DFT results

orthorhombic LiY6Ni2 (space group Immm, no. 71); DFT (PBEsol); mean atomic volume 24.3 Å^3/atom
R-3m Bi2Se3(0001) on P-3m1 BaMg2Bi2(0001); r2SCAN+rVV10; interfacial work of separation 0.47 J m-2; shortest interatomic distance across the interface 2.80 angstrom
sillimanite (Al2SiO5); r2SCAN meta-GGA; F_vib(50 K) 98 meV per atom; F_vib(100 K) 97 meV per atom; F_vib(200 K) 93 meV per atom; F_vib(298 K) 83 meV per atom; F_vib(600 K) 24 meV per atom; F_vib(1000 K) -105 meV per atom
Cu3Au-type TaIr3; DFT (PBEsol); D(E) averaged from about 0.2 eV below to about 0.2 eV above EF 0.368 states/eV per atom; mean Fermi velocity ⟨vF⟩ 6.056 10⁵ m/s; direction-averaged ωp 5.400 eV; orientationally averaged ρλ figure of merit 13.09 10⁻¹⁶ Ω m²
Ti2Ag3 (space group I4/mmm), at 10 GPa; HSE06 hybrid DFT; D(E) averaged from about 0.2 eV below to about 0.2 eV above EF 0.411 states/eV per atom; spin polarization ratio near the Fermi energy -5.21 %; maximum local spin moment 0.934 Bohr magnetons
CuAgGaBO4 (space group I-4); vdW-DF-cx; D(E) averaged from about 0.2 eV below to about 0.2 eV above EF 0.496 states/eV per atom
hexagonal Ta2SiC (space group P6_3/mmc, no. 194); SevenNet-0 (machine-learned potential); bulk modulus 230 GPa
BiAuS2 (space group Pm); r2SCAN+rVV10 shifted to the HSE06 gap; refractive index in the long-wavelength limit 3.32; electronic contribution to the dielectric constant 11.0; refractive index at a wavelength of 589 nm 4.09; long-wavelength Δn 0.355; double refraction for 589 nm light 0.559; E_onset (direct absorption, α = 1/μm) 1.54 eV
Ta4W3Mn (space group P4/mmm); r2SCAN meta-GGA; ε1 at 633 nm -1.1; imaginary part of the relative permittivity at 633 nm 19
hexagonal NbCoAl (space group P-62m, no. 189); r2SCAN meta-GGA; E_f -0.32 eV per atom
tetragonal HfNiAu (space group I4mm, no. 107); r2SCAN meta-GGA; bulk modulus 174 GPa
monoclinic Sr2Pt2Ga (space group C2/c, no. 15); r2SCAN meta-GGA (remark: metallic, and in good metals electrons carry most of the heat); bulk/shear modulus ratio 2.20; longitudinal acoustic velocity 3.62 km s⁻¹; shear wave velocity 1.92 km s⁻¹; average sound velocity 2.15 km s⁻¹; Debye temperature 223 K; amorphous limit of the lattice thermal conductivity 0.51 W m⁻¹ K⁻¹
PdCu5Ge2 (space group Pbam); r2SCAN meta-GGA; E_f -0.04 eV per atom
tetragonal CaFeNiAs2 (space group I-4m2, no. 119); r2SCAN meta-GGA; average Bader charge of Ca 1.44 e; average Bader charge of Fe 0.44 e; average Bader charge of Ni -0.07 e; average Bader charge of As -0.91 e
Mn4FeRu3Ni4Al4 (space group P-43m); MACE-MPA-0 (machine-learned potential); bulk modulus 178 GPa
cubic magnesium dioxide, electron transport; HSE06 + spin-orbit coupling; highest power factor normalised by the relaxation time at 300 K 56 ×10¹⁰ W/(m K² s); highest power factor normalised by the relaxation time at 600 K 76 ×10¹⁰ W/(m K² s); highest power factor normalised by the relaxation time at 900 K 84 ×10¹⁰ W/(m K² s)
orthorhombic Ba2LaAu (space group Pmmn, no. 59); DFT (PBEsol); theoretical VBM–CBM gap 0.00 eV
Mg2Ni3O6 (space group C2), temperature: 300; r2SCAN+U; r2SCAN+U BTE 4ph share of heat-carrying phonon scattering at T = 300 K 7.7 %; Λ50 (r2SCAN+U phonon BTE, 300 K) 16.7 nm
monoclinic Fe2Pd2Ni5 (space group C2/m, no. 12); EAM (force field); mean atomic volume 12.1 Å^3/atom
hexagonal Ti2TaCu6 (space group P6/mmm, no. 191), at 4.5 GPa; DFT (PBEsol); D(E) averaged from about 0.2 eV below to about 0.2 eV above EF 0.478 states/eV per atom
tetragonal RbEuSb (space group P4/nmm, no. 129); r2SCAN+rVV10; E_above_hull 20 meV per atom; cohesive energy per atom 2.93 eV per atom; mass per unit volume 4.64 g/cm³; energy of formation including the spin-orbit interaction -0.919 eV per atom
V3Ca gate on amorphous HfO2; r2SCAN meta-GGA (remark: a learned potential made the glass); work function of the metal surface exposed by separating the interface 2.982 eV; unrelaxed work of separation 2.959 J m-2
9R-barium metasilicate, +1.2% biaxial strain in the (11-20) plane; r2SCAN meta-GGA; theoretical VBM–CBM gap 4.15 eV
orthorhombic SnPSe (space group Immm, no. 71); HSE06 hybrid DFT; theoretical lowest direct band-gap energy E_dir 1.137 eV; hole effective mass (harmonic mean over directions) 0.622 m0
monoclinic In2GaF5 (space group C2/c, no. 15), substitutional Zn on the Ga site (Zn(Ga)); r2SCAN+rVV10 with HSE06 band edges (remark: further charges may be stable); 300 K emission peak width (FWHM) for capture of a CBM electron by the 0 charge state 0.61 eV
monoclinic Rh2Ni (space group C2/m, no. 12); SevenNet-0 (machine-learned potential); GH 74.63 GPa; E_VRH 204.5 GPa; Poisson's ratio from the Hill-averaged bulk and shear moduli 0.370; longitudinal acoustic velocity (polycrystalline average) 5.734 km s⁻¹; transverse sound velocity vt of the polycrystalline aggregate 2.604 km s⁻¹; Debye temperature from elastic constants 368.9 K
a-Al0.88Hf0.12O1.56; r2SCAN+rVV10 (remark: a learned potential made the glass); dens. 4.17 g/cm³
trigonal Sc2Pd3In (space group P-3m1, no. 164); r2SCAN meta-GGA; principal component of the electric field gradient at the indium site -0.40 ×10²¹ V/m²; EFG asymmetry (In) 0.00; modulus of the indium nuclear quadrupole coupling e²Qq/h 7.44 MHz; highest nuclear quadrupole resonance frequency of indium 1.24 MHz
hexagonal La5Pb3(10-10) surface (space group P6_3/mcm, no. 193), LaPb termination above La; r2SCAN meta-GGA; work function 2.94 eV
orthorhombic LiSi2N3 (space group Cmc2_1, no. 36), substitutional C on the N site (C(N)), site 8b at 0.2 0.36 0.13, in the growth that favours it most; r2SCAN with HSE06 band edges; E_form at the VBM (q = +1) 1.39 eV; E_form at the VBM (q = 0) 1.83 eV; E_form at the VBM (q = -1) 3.93 eV
tetragonal Ba8ZrTi7O24 (space group I4mm, no. 107); r2SCAN shifted to the HSE06 gap; refractive index in the long-wavelength limit 2.21; electronic contribution to the dielectric constant 4.88; refractive index at a wavelength of 589 nm 2.28; long-wavelength Δn 0.038; double refraction for 589 nm light 0.056; Abbe value 22
M-type holmium orthotantalate; r2SCAN meta-GGA; effective mass of holes at 14° to the ab-plane normal 1.2 m0; hole effective mass mh* at 14° from [100] 3.1 m0; hole effective mass along [010] 6.5 m0